Computed values

With r²SCAN, we obtain for Zn2CdMgO4 in I-42m, tetragonal a shear modulus of 35.0 GPa, a Young's modulus of 96.3 GPa, a Poisson ratio of 0.38, a density of 5.39 g/cm³, a hydrostatic bulk modulus of 131 GPa and a universal anisotropy index of 2.1.
With r2SCAN shifted to the HSE06 gap, we obtain for LaLi2IO6 in R-3, rhombohedral an onset of direct absorption at 1 per μm of 5.17 eV, a calculated onset above band gap of 0.26 eV, an onset of direct absorption at 10 per μm of 5.97 eV, a direct absorption at 589 nm of 0.00 per μm and an efficiency of an ideal solar cell 0.5 μm thick by direct absorption of 0.0 %.
Calculations on monoclinic arsenic(III) telluride (300 K) with r2SCAN+rVV10 yield a cubic forces at classical thermal displacements percent of harmonic of 20, a four phonon percent of heat carrying phonons scattering of 10 and a tunnelling percent of conductivity of 11.
With r2SCAN + SOC, we obtain for CdBa2O2Br2 in C2/m, monoclinic a valence spin splitting of 0.00 meV, a valence spin splitting coefficient α of 0.00 eV Å, a conduction spin splitting of 0.00 meV and a conduction spin splitting coefficient α of 0.00 eV Å.
Calculations on In2Pd5Y in I4/mmm, tetragonal with r²SCAN yield a wavelength (dip in reflectance) of 550 nm and a reflectance (dip in reflectance) of 46 %.
Calculations on Co2STe in P-4m2, tetragonal with PET-OMat-S (machine-learned potential) yield a lowest optical phonon at the zone centre (negative if imaginary) of 87.89 cm⁻¹.
With r2SCAN+rVV10, we obtain for Hg2BrCl in I4mm, tetragonal a formation energy of -0.6 eV per atom.
With r²SCAN, we obtain for Cs2Cu(SeO4)2·4H2O in P21/c, monoclinic a magnetisation of 0.035 T.
Calculations on TiO2 (titania) in Pmmn, orthorhombic (carriers: both) with a model fitted to full electron-phonon transport (PBEsol, on bands fitted to HSE06's, with spin-orbit coupling) yield a best power factor with electrons, as a mean over directions, by a model fitted to full matrix elements of 14 μW/(cm K²).
With r2SCAN+rVV10, we obtain for In3P in R-3m, rhombohedral a bulk modulus of 52 GPa.
Calculations on a Cl interstitial in BaPtCl6 (barium chloroplatinate) in C2/c, monoclinic (in equilibrium with the competing phases the host would decompose into) with r2SCAN+rVV10 with HSE06 band edges yield a formation energy with Fermi level at valence band top (charge +1) of 0.43 eV, a formation energy with Fermi level at valence band top (charge 0) of 2.20 eV and a formation energy with Fermi level at valence band top (charge -1) of 4.34 eV.
With r²SCAN, we obtain for AuAg2Y2 in I4/mmm, tetragonal a states at the Fermi level per eV per atom of its element (Y 4d) of 0.77, a states at the Fermi level per eV per atom of its element (Ag 4d) of 0.026 and a states at the Fermi level per eV per atom of its element (Au 5d) of 0.11.